Computed values

With SevenNet-0 (machine-learned potential), we obtain for SrLaZnNbO6 in P1 a volume of the unit cell of 132.8 Å³ and a number of atoms in the cell of 10. Calculations on Ca3MgTe4 in Pm-3m with TM yield a volume of the unit cell (8 atoms) of 243.6 Å³. Calculations on FeScF6 in Imma with r2SCAN+U yield a volume of the unit cell (Z = 4) of 599.0 Å³. With DFT-r2SCAN, we obtain for rock-salt HfN in Fm-3m a volume of the unit cell (Z = 4) of 92.68 Å³ and a volume per atom of 11.59 Å³. Calculations on InNbS4 in P-6m2 with optB88-vdW yield a volume of the unit cell (6 atoms) of 128.7 Å³. Calculations on Ca2FeMoO6 in P21/c with DFT-PBE yield a volume of the unit cell (20 atoms) of 234.6 Å³. Calculations on In2GaAs3 in I-4m2 with PET-OMat-S+D3(BJ) (machine-learned potential) yield a volume of the unit cell (12 atoms) of 319.8 Å³ and a volume per atom of 26.65 Å³. With DFT-PBE, we obtain for Ni3PtS4 in P42/m a volume of the unit cell of 245.8 Å³ and a number of formula units Z of 2.